{"formula": "trigonal TaCo3Ga2", "sg": "No. 164", "xc": "r2SCAN meta-GGA", "average net Bader charge per Ta atom [e]": 1.14, "average net Bader charge per Co atom [e]": -0.51, "average net Bader charge per Ga atom [e]": 0.20}
{"formula": "triclinic C12H10Cl2NNaO5", "sg": "No. 2", "xc": "r2SCAN+rVV10", "average net Bader charge per Na atom [e]": 0.89, "average net Bader charge per C atom [e]": 0.40, "average net Bader charge per O atom [e]": -1.24, "average net Bader charge per N atom [e]": -1.38, "average net Bader charge per H atom [e]": 0.25, "average net Bader charge per Cl atom [e]": -0.28}
{"formula": "orthorhombic Sc2AsSe", "sg": "No. 59", "xc": "r2SCAN meta-GGA", "average net Bader charge per Sc atom [e]": 1.64, "average net Bader charge per As atom [e]": -1.83, "average net Bader charge per Se atom [e]": -1.46}
{"formula": "C2H10N2O8P2Zn2", "sg": "C2/c", "xc": "r2SCAN+rVV10", "average net Bader charge per N atom [e]": -1.17, "average net Bader charge per H atom [e]": 0.34, "average net Bader charge per Zn atom [e]": 1.39, "average net Bader charge per C atom [e]": 0.28, "average net Bader charge per P atom [e]": 3.87, "average net Bader charge per O atom [e]": -1.52}
{"formula": "Pd3Au3Al2", "sg": "P-62m", "xc": "r2SCAN meta-GGA", "average net Bader charge per Pd atom [e]": -0.78, "average net Bader charge per Au atom [e]": -0.45, "average net Bader charge per Al atom [e]": 1.85}
{"formula": "cubic Pt2ZrIn", "sg": "No. 225", "xc": "r2SCAN meta-GGA", "average net Bader charge per Pt atom [e]": -1.27, "average net Bader charge per Zr atom [e]": 1.85, "average net Bader charge per In atom [e]": 0.69}
{"formula": "InAsO4", "sg": "Pnma", "xc": "r2SCAN meta-GGA", "average net Bader charge per In atom [e]": 2.07, "average net Bader charge per As atom [e]": 2.86, "average net Bader charge per O atom [e]": -1.23}
{"formula": "Mo2Pd6Pt", "sg": "C2/m", "xc": "r2SCAN meta-GGA", "average net Bader charge per Mo atom [e]": 0.99, "average net Bader charge per Pd atom [e]": -0.23, "average net Bader charge per Pt atom [e]": -0.60}